Calculated properties

PET-OMat-S (machine-learned potential) run on monoclinic AgZn2ScSe4 (Pm) finished: volume = 25.9 Å³/atom
GGA-PBEsol run on cubic Co8Fe4AlSi3 (Pm-3m), +3% biaxial strain parallel to (001) finished: volume = 11.1 Å³/atom
r2SCAN meta-GGA run on tetragonal La2Pt3AgAl4 (P-4m2) finished: minimum platinum–aluminum bond distance d_min = 2.50 angstrom, minimum silver–aluminum bond distance d_min = 2.57 angstrom, minimum lanthanum–platinum bond distance d_min = 3.32 angstrom
r2SCAN+D4+SOC run on monoclinic C2H12B2N2 (P21/c) finished: harmonic average of the effective mass of holes over crystal directions = 1.989 m0
r2SCAN+rVV10 with HSE06 band edges run on HgF2 (111)/CaF2 (111) heterojunction finished: VBO (HgF2 relative to CaF2) = 1.12 eV, CBO (HgF2 relative to CaF2) = -5.89 eV
r2SCAN meta-GGA run on tetragonal ScMgPd2 (P4/mmm) finished: phonon cutoff energy = 38 meV
r2SCAN meta-GGA run on MgMnCoPt (F-43m) finished: volume = 14.2 Å³/atom
r2SCAN+rVV10 run on monoclinic Tl4SnSe4 (P21/c), Sn-119 Mossbauer data finished: Sn isomer shift δ (vs. CaSnO3 or SnO2) = 1.57 mm/s, QS(Sn) = 0.13 mm/s, principal EFG component V_zz at the Sn site = -1.36 ×10²¹ V/m², Sn quadrupolar asymmetry parameter η_Q = 0.83
r2SCAN+U+rVV10 run on Na2NiBr4 (Cmmm) finished: Ni NQCC (absolute value) = 3.95 MHz, highest ν_NQR(Ni) = 1.97 MHz
r2SCAN + SOC run on C4H12BrP (P63mc) finished: spin-orbit-induced spin splitting in the valence band = 20 meV, spin splitting of the conduction band = 0.00 meV
r2SCAN+rVV10 run on triclinic Mg2In2Bi (P-1) finished: total DOS at the Fermi energy calculated with SOC = 0.41 per eV per atom
r2SCAN meta-GGA run on rhombohedral BaNiCo3O8 (R-3m), (10-11) surface plane, terminated by 2 O over BaCo2 and, on the other side, terminated by 2 O over NiCo finished: mean E_surf = 1.28 J m⁻², average of the principal surface stresses (mean of both faces, tension positive) = 1.0 N/m
r2SCAN meta-GGA run on trigonal BaMg2CrH8 (P-3m1) finished: energy above hull (E_hull) = 30 meV per atom, atomisation energy per atom = 2.62 eV atom⁻¹, mass density = 3.08 g/cm3
Meep, on r2SCAN run on orthorhombic Lu2PdSi3 (Pmm2) finished: wire-grid PER at 248 nm = 28.6 dB, WGP transmission T (λ = 248 nm) = 47 %
r2SCAN+rVV10 run on MnC6N2H4Br2 (P21) finished: 11 component of the elastic stiffness tensor in Voigt notation = 31.4 GPa, 12 component of the elastic stiffness tensor in Voigt notation = 12.2 GPa, 13 component of the elastic stiffness tensor in Voigt notation = 6.7 GPa, 22 component of the elastic stiffness tensor in Voigt notation = 47.9 GPa, 23 component of the elastic stiffness tensor in Voigt notation = 14.0 GPa, 33 component of the elastic stiffness tensor in Voigt notation = 13.0 GPa
r2SCAN meta-GGA run on tetragonal Sc5Zn2Sb (I4/mcm) finished: wavelength of the reflectance dip = 410 nm, reflectivity at the dip = 34 %
r2SCAN meta-GGA run on La2BiN (P4/nmm) finished: frequency shift per unit pressure of the highest Gamma-point phonon = 4.82 cm⁻¹ per GPa, mode Grüneisen parameter of the highest-frequency zone-center phonon = 0.60, pressure coefficient of the highest-frequency Raman mode = 4.82 cm⁻¹ per GPa, smallest zone-centre mode Grüneisen parameter γ_i (ω > 50 cm⁻¹) = -2.28, bulk modulus from hydrostatic compression = 59 GPa, highest zone-centre vibrational wavenumber excluding the longitudinal-optical (LO) shift = 474 1/cm
r2SCAN meta-GGA run on ZnSe, P diffusing interstitially, zinc-blende, charge state -1 (remark: this method missed its lab check) finished: E_m (3D) = 0.78 eV
r2SCAN+rVV10 run on P4/mmm TiAlN2(001) [rock salt (100)] on R-3m Sb2Te3(0001) finished: minimum interfacial distance = 2.93 angstrom, interface dipole = -2.38 eV
r2SCAN with HSE06 band edges run on chalcopyrite BeSnAs2, O incorporated on the As sublattice (O_As) finished: 0–0 transition energy for hole capture starting from charge state -2 = 0.98 eV, Franck–Condon relaxation energy on hole trapping by the -2 charge state = 0.13 eV, average vibrational quantum for hole capture by a center of charge -2 = 28 meV, lower bound on the Huang–Rhys factor S for hole capture in charge state -2 = 4.7, crossing-point barrier for nonradiative multiphonon hole capture by the center in charge state -2 = 1.37 eV, emission peak energy for radiative hole capture in charge state -2 = 0.85 eV
r2SCAN+rVV10 shifted to the HSE06 gap run on monoclinic LiTlCdTe2 (C2/m) finished: static index of refraction (electronic only) = 2.87, ε_∞ = 8.23, index of refraction at 589 nm = 3.43, birefringence Δn at long wavelengths = 0.235, optical anisotropy Δn (589 nm) = 0.514, direct optical absorption onset E_onset at 1 μm⁻¹ = 2.14 eV
r2SCAN meta-GGA run on monoclinic Sc2TiP3 (C2/m) finished: modulus of rigidity (G) = 76.9 GPa, E-modulus = 189 GPa, Poisson ratio (ν) = 0.23, mass density = 3.64 g/cm3, modulus of hydrostatic compression = 115 GPa, universal anisotropy index A^U = 0.45
r2SCAN+rVV10 run on LaIr2As2 (P4/nmm), (100) surface finished: surface formation energy = 1.18 J m⁻²
r2SCAN meta-GGA run on Rb3Sr(PO4)2 (C2/m) finished: depth of the opposite-spin valence-band top below the VBM = 0.22 eV
r2SCAN meta-GGA run on monoclinic Na2YBiS4 (P2/m) finished: computed electronic band gap = 2.42 eV
GGA-PBEsol run on cubic Sr3NiO4 (Pm-3m) (remark: not the ground state) finished: incompressibility = 102 GPa
r2SCAN+rVV10 run on C16H16N2OS (P-1) finished: volume = 9.7 Å³/atom
r2SCAN with HSE06 band edges run on MgZn4O5 (P3m1), Cl on O's site, site 1b at 1/3 2/3 0.82, in the growth that favours it most (remark: further charges may be stable) finished: E_form at the VBM (q = +1) = -1.66 eV
r2SCAN meta-GGA run on rhombohedral Sc3Fe8Zn (R3m) finished: magnetic moment at the Zn site = -0.14 μ_B
r2SCAN meta-GGA run on orthorhombic Fe3Sn (Pmmn) finished: formation energy from the elements = 0.12 eV atom⁻¹
r2SCAN+rVV10 run on Se54Te25Si15Ge6 glass (remark: a learned potential made the glass) finished: ε_s = 11.1
r2SCAN+rVV10 run on trigonal Sc2TeS2 (P-3m1) finished: largest principal value of the r2SCAN BTE lattice thermal conductivity tensor at 300 K = 2.24 W/(m K)